At the DFT (r2SCAN) level, ZrPdAl in P-62m shows a total magnetic moment of 0.00 μB per formula unit.
At the DFT (r2SCAN) level, ScZr3Fe2Ru2Sn4 in Pm shows a net magnetic moment of 0.00 μB per formula unit.
At the r²SCAN+rVV10 level, hexagonal S$_6$Ta$_3$Ti in P6$_3$22, No. 182 (remark: the magnetic order is undecided) shows a net moment of 1.01 μB/formula unit.
At the DFT (r2SCAN) level, monoclinic Co$_4$IrNi in C2, No. 5 (remark: another spin order may be lower) shows a magnetic moment per formula unit of 8.75 μB.
At the DFT (r2SCAN) level, orthorhombic La$_3$P$_4$Rh$_4$ in Immm, No. 71 shows a magnetic moment of 0.00 μB per formula unit.
At the DFT (r2SCAN) level, orthorhombic BaEu$_2$O$_5$Zn in Pnma, No. 62 shows a total magnetization per formula unit of 12.00 Bohr magnetons.
According to SCAN, trigonal Bi$_2$Mn$_2$Sr in P$\bar{3}$m1, No. 164 (remark: not the ground state) has a total magnetic moment per formula unit of 9.90 μB.
At the DFT (r2SCAN) level, NaLiRuO3 in C2/m shows a magnetic moment of 0.00 μB per formula unit.
According to DFT (r2SCAN), monoclinic O$_6$Sr$_3$VY in C2/c, No. 15 (remark: another spin order may be lower) has a net moment per formula unit of 2.00 μB.
According to DFT (r2SCAN), triclinic Al$_2$BaO$_6$Te in P1, No. 1 has a total spin moment of 0.00 μB/formula unit.
According to DFT (r2SCAN), rhombohedral Al$_5$MgNO$_7$ in R3m, No. 160 has a magnetic moment of 0.00 μB per formula unit.
According to DFT (r2SCAN), orthorhombic CrNb$_5$ in Cmmm, No. 65 has a net magnetic moment of 0.00 μB per formula unit.
At the DFT (r2SCAN) level, NiPt2Cu in R-3m shows a net moment per formula unit of 1.30 μB.
According to DFT (r2SCAN), orthorhombic MoN$_4$Sc$_2$ in Pnma, No. 62 has a magnetic moment of 0.00 μB/formula unit.
At the DFT (PBE) level, Li8Pb3 in R-3m shows a magnetic moment of 0.00 μB/formula unit.
According to r²SCAN+rVV10, triclinic B$_2$Cl$_9$Li$_3$ in P$\bar{1}$, No. 2 has a magnetic moment of 0.00 μB/formula unit.
According to DFT-LDA, orthorhombic BaCuEr$_2$O$_5$ in Pnma, No. 62 (remark: in its own antiferromagnetic order; 4f moments left out) has a net magnetic moment of 0.00 μB per formula unit.
At the DFT-LDA level, trigonal Fe$_2$Si in P$\bar{3}$m1, No. 164 (remark: other calculations of this phase find no net moment) shows a total magnetic moment of 1.89 μB per formula unit.
According to DFT (PBEsol), ScCo2Be2 in I4/mmm has a magnetic moment per formula unit of 0.00 μB.
According to DFT (r2SCAN), β-HNiO$_2$ has a net moment per formula unit of 0.00 μB.
According to DFT (PBEsol), rhombohedral Co$_2$Ni$_4$Pd in R3m, No. 160 (remark: another spin order may be lower) has a total magnetization per formula unit of 6.25 Bohr magnetons.
At the DFT (r2SCAN) level, high-temperature hexagonal Al$_2$BaO$_4$ shows a magnetic moment per formula unit of 0.00 μB.
At the DFT (r2SCAN) level, Y2GaSbO7 in Imma shows a total magnetization per formula unit of 0.00 Bohr magnetons.
According to DFT (PBE), orthorhombic Cl$_7$CoMoZn in Cmc2$_1$, No. 36 has a net magnetic moment of 0.00 μB per formula unit.